When Ni9S8 (Fm-3m) is calculated with DFT (r2SCAN), the volume of the conventional unit cell is 1002 Å³ and the number of atoms in the cell is 68. When tetragonal intermetallic TiCoPd₂ (P4/mmm, no. 123) is calculated with DFT (r2SCAN), the volume of the conventional unit cell (8 atoms) is 110.1 Å³.